DFT results

Q: What does r2SCAN+rVV10 give for 151Eu Mössbauer spectroscopy of K6EuBr8 (space group Fm-3m)?
A: The Eu isomer shift δ (vs. EuF3) is -13.6 mm/s and the nuclear quadrupole coupling constant of europium is 0.00 mm/s.

Q: What does r2SCAN+rVV10 give for the 151Eu Mössbauer spectrum of SrEu2SbBr3 (space group P4/mmm)?
A: The Eu isomer shift δ (vs. EuF3) is -12.7 mm/s, the nuclear quadrupole coupling constant of europium is -25.21 mm/s, the zz component of the Eu electric-field-gradient tensor in its principal axis system is -20.1 ×10²¹ V/m² and the Eu quadrupolar asymmetry parameter η_Q is 0.04.

Task: estimate the r²SCAN result for the 151Eu Mössbauer spectrum of EuRuGe (space group P4/nmm).
Answer: Eu isomer shift δ (vs. EuF3) -6.6 mm/s, nuclear quadrupole coupling constant of europium -6.24 mm/s, zz component of the Eu electric-field-gradient tensor in its principal axis system -4.97 ×10²¹ V/m² and Eu quadrupolar asymmetry parameter η_Q 0.00